{"compound": "Sr2Ga3Ge4", "space_group": "Cmce", "method": "r²SCAN", "plasma energy [eV]": 3.87, "root-mean-square Fermi velocity [×10⁵ m/s]": 6.24, "λ × ρ_0 [×10⁻¹⁶ Ω m²]": 22.3, "min. plasma freq. [eV]": 2.51, "ω_p,max [eV]": 4.72, "figure of merit ρλ along the optimal transport axis [×10⁻¹⁶ Ω m²]": 15.8}
{"compound": "Ni(H2PO4)2·2H2O", "space_group": "P21/c", "method": "r²SCAN+U+rVV10", "bulk elastic modulus [GPa]": 56}
{"compound": "LaNi2Al5", "space_group": "Immm", "method": "SCAN+rVV10", "remark": "doubtful: it includes the strain energy of another functional's geometry", "ΔH_f [eV atom⁻¹]": -0.68}
{"compound": "Zn2GaO2N", "space_group": "P63mc", "system": "temperature: 300", "method": "r²SCAN", "κ_ph ∥ c (300 K, BTE, r2SCAN) [W m-1 K-1]": 35.90}
{"compound": "lithium metasilicate", "space_group": "Cmc21", "method": "r²SCAN", "high-frequency dielectric constant ε_∞ (r2SCAN)": 2.56}
{"compound": "MgMnNi4", "space_group": "F-43m", "method": "r²SCAN", "interband contribution to ε_2 at 3 eV": 11, "interband contribution to ε_2 at 5 eV": 5.6}
{"compound": "CsLuFeO3", "space_group": "Cmcm", "method": "HSE", "calculated band gap [eV]": 2.51}
{"compound": "barium tetraborate", "space_group": "Pnma", "method": "r²SCAN", "√⟨u_a²⟩ of O at 298 K [Å]": 0.065, "rms displacement of O along the b axis at 298 K [Å]": 0.063, "rms vibrational amplitude of oxygen in the c direction at 298 K [Å]": 0.064}
{"compound": "BaCa3Te4", "space_group": "Cmmm", "method": "r²SCAN+rVV10", "remark": "doubtful", "electron band mass [m0]": 0.37}
{"compound": "InAl3O6", "space_group": "Pna21", "method": "r²SCAN", "ΔH_f [eV atom⁻¹]": -2.90}
{"compound": "TaNb14Sn", "space_group": "P4/mmm", "method": "r²SCAN", "CIE L*": 80, "CIE a*": 6, "color parameter b*": 3, "CIELAB chroma C*": 7}
{"compound": "MgRh2Zn6", "space_group": "C2/m", "method": "r²SCAN", "cell volume per atom [Å3/atom]": 14.0}